First-principles data

1. L12 TaCo3 in Pm-3m, cubic, Sb(Ta) defect, substitution level 1/8: DFT-PBEsol energy of substitution 1.40 eV
2. UReB3 in P63/mmc, Hf substituting for U, 1 in 6: DFT-r2SCAN energy of substitution -0.02 eV
3. epsilon-FeSi in P213, Cu substituting for Si, 1 in 16: PET-OMat-S (machine-learned potential) energy of substitution 2.44 eV
4. CdSb2 in I4122, Pb substituting for Sb, 1 in 16: PET-OMat-S (machine-learned potential) energy of substitution 0.53 eV
5. Rh3AuZn4 in Pmmm, Ni substituting for Zn (next to 4 Au and 4 Rh), 1 in 16: DFT-r2SCAN energy of substitution 1.29 eV
6. ScInGaN3 in P-3m1, trigonal, Ti(Sc) defect, substitution level 1/8: DFT-PBEsol energy of substitution 1.31 eV
7. Ge3Si2C in P3m1, trigonal, Ga(Si) defect (site 1 of 2), substitution level 1/18: DFT-HSE06 (remark: doubtful: it includes the strain energy of another functional's geometry) energy of substitution 0.32 eV
8. In3NP2 in Imm2, orthorhombic, Si(P) defect, substitution level 1/10: MACE-MPA-0+D3(BJ) (machine-learned potential) energy of substitution 1.21 eV
9. SrTiP2O8 in C2/c, Ge substituting for P, 1 in 8: DFT-PBEsol energy of substitution 5.15 eV
10. Nb3GaC2 in P63/mmc, hexagonal, Zn(Ga) defect, substitution level 1/8: DFT-PBEsol energy of substitution 0.63 eV
11. Cd3Zn4Te7 in P1, triclinic, As(Te) defect (site 3 of 7), substitution level 1/14: DFT (LDA) (remark: doubtful: it includes the strain energy of another functional's geometry) energy of substitution 1.20 eV
12. tausonite (SrTiO3), Si(Ti) defect, substitution level 1/8: DFT-PBEsol energy of substitution 1.63 eV
13. BaCaS2 in P63/mmc, hexagonal, Y(Ca) defect, substitution level 1/8: DFT-r2SCAN energy of substitution 0.24 eV
14. Hf2V3Pt in R-3m, Pd substituting for Pt, 1 in 4: DFT-r2SCAN energy of substitution 1.46 eV
15. cubic BaFeO3 in Pm-3m, V substituting for Fe, 1 in 7: r2SCAN+rVV10 (remark: doubtful: it includes the strain energy of another functional's geometry) energy of substitution -4.50 eV
16. Sn3Sb2Se6 in P-31m, trigonal, Al(Sn) defect (site 2 of 2), substitution level 1/9: PET-OMat-S (machine-learned potential) energy of substitution -0.04 eV